{"compound": "MgSn4ZnO6", "system": "neutral Mg_{Sn} (site 3 of 4) in a sheet, 36-atom supercell", "method": "vdW-DF2", "remark": "doubtful", "VBM depth below vacuum [eV]": 5.37}
{"compound": "L11 PdPt", "method": "HSE", "calculated bandgap energy [eV]": 0.00}
{"compound": "Y2PdGe", "space_group": "Fm-3m", "method": "r2SCAN+rVV10", "calculated density [g/cm³]": 6.79, "energy above the convex hull of competing phases [meV per atom]": 121, "cohesive energy of the solid [eV/atom]": 5.17, "DOS(EF) [per eV per atom]": 0.46}
{"compound": "orthorhombic Ti3V", "space_group": "Cmcm", "method": "r²SCAN", "Ti 3d partial density of states at the Fermi level per eV per Ti atom": 0.83, "V 3d partial density of states at the Fermi level per eV per V atom": 0.37}
{"compound": "Mg6Pd5Zn", "space_group": "Immm", "method": "r²SCAN", "average net Bader charge per Mg atom [e]": 1.58, "average net Bader charge per Pd atom [e]": -1.72, "average net Bader charge per Zn atom [e]": -0.90}
{"compound": "monoclinic SrRh2(SeO3)4", "space_group": "P2/m", "system": "free holes", "method": "HSE06 + SOC", "Seebeck coefficient (1e+18 cm⁻³ doping, 300 K) [μV/K]": 687, "Seebeck coefficient (1e+19 cm⁻³ doping, 300 K) [μV/K]": 489, "Seebeck coefficient (1e+20 cm⁻³ doping, 300 K) [μV/K]": 293, "Seebeck coefficient (1e+21 cm⁻³ doping, 300 K) [μV/K]": 107}
{"compound": "rhombohedral Li2AgBiBr6", "space_group": "R3", "system": "(0001) in-plane biaxial strain of +3%, no out-of-plane cell relaxation", "method": "r²SCAN", "lowest optical phonon frequency at Γ (imaginary shown as negative) [cm-1]": 36.84, "orientationally averaged electronic relative permittivity εr,∞": 4.241, "orientationally averaged refractive index in the long-wavelength limit": 2.059, "ne − no": -0.006}
{"compound": "triclinic Bi25O35(AsO4)", "space_group": "P1", "method": "r²SCAN", "Bi 6s partial density of states at the Fermi level per eV per Bi atom": 0.018, "Bi 6p partial density of states at the Fermi level per eV per Bi atom": 0.29, "As 4s partial density of states at the Fermi level per eV per As atom": 0.001, "As 4p partial density of states at the Fermi level per eV per As atom": 0.004, "O 2p partial density of states at the Fermi level per eV per O atom": 0.043}